1. GaTeI (P2$_{1}$/c, monoclinic): r2SCAN+rVV10 E$_{hull}$ 0.0 meV per atom, cohesion energy 2.82 eV atom⁻¹, volumetric mass density 5.12 g/cm3, ΔH$_{f}$ (incl. SOC) -0.480 eV atom⁻¹; vs experimental value: GaTeI (phase not stated): density = 4.75 g/cm³
2. TaTi$_{3}$Si$_{2}$Ge$_{2}$ (Pmmm, orthorhombic): PBEsol compression modulus 144 GPa
3. Sb$_{2}$S$_{3}$ (P$\bar{1}$, triclinic), Mg-on-Sb substitution, Wyckoff position 2i (0.39, 0.37, 0.83): HSE06 (+/−) level relative to the valence band maximum 0.92 eV, (+/−) level's depth below the conduction band minimum 1.52 eV
4. rhombohedral CrLaO₃ (R-3c, #167): r2SCAN mean combined spin moment of each Cr atom and the polarization it induces 2.93 Bohr magnetons
5. InSbF$_{4}$ (P2$_{1}$/c, monoclinic): r2SCAN+rVV10 B/G ratio 3.47, longitudinal wave velocity 2.24 km s⁻¹, transverse speed of sound 1.02 km s⁻¹, average sound speed v$_{avg}$ 1.15 km s⁻¹, θ$_{D}$ 132 K, theoretical minimum κ$_{L}$ 0.35 W/(m·K)
6. GaIrSe$_{3}$ (gallium iridium selenide) (P2$_{1}$/m, monoclinic): r2SCAN+rVV10 shifted to the HSE06 gap calculated offset of the absorption onset above the band gap 0.25 eV, threshold energy for direct absorption of 10 per micrometer 2.25 eV, direct absorption coefficient at 589 nm 8.9 per μm, ideal PCE at 0.5 μm absorber thickness (direct transitions only) 23.0 %
7. GeInGaTe$_{4}$, ultrathin sheet: PBEsol average DOS within approximately ±0.2 eV of the Fermi level 0.297 states/eV per atom
8. intermetallic Nd$_{2}$Bi (I4/mmm, tetragonal): r2SCAN+rVV10 Drude plasma energy ħΩ_p 2.88 eV, √⟨v_F²⟩ 3.54 ×10⁵ m/s, product of resistivity and mean free path 23.9 ×10⁻¹⁶ Ω m², smallest principal plasma frequency 1.90 eV, max. plasma freq. 3.26 eV, resistivity–mean free path product along the best axis 19.7 ×10⁻¹⁶ Ω m²
9. BaNi$_{2}$P$_{2}$ (barium nickel phosphide) (I4/mmm, tetragonal), ε$_{biax}$ = +3.6% in the (001) plane: PBEsol volume 18.2 Å³/atom
10. double perovskite Ca$_{3}$WO$_{6}$, interstitial Ca: r2SCAN with HSE06 band edges (remark: further charges may be stable) PL FWHM (300 K, hole capture, initial charge +1) 0.65 eV
11. AgC3N2H6S (P-1), electrons: HSE06 with spin–orbit coupling (PF/τ)_max (300 K) 5.6 ×10¹⁰ W/(m K² s), (PF/τ)_max (600 K) 12 ×10¹⁰ W/(m K² s), (PF/τ)_max (900 K) 17 ×10¹⁰ W/(m K² s)
12. LaFeIrO$_{6}$ (lanthanum iron iridium oxide) (P312, trigonal): r2SCAN+U elastic stiffness C11 236 GPa, elastic stiffness C12 129 GPa, elastic stiffness C13 101 GPa, elastic stiffness C33 161 GPa, elastic stiffness C44 53.3 GPa, elastic stiffness C15 -21.3 GPa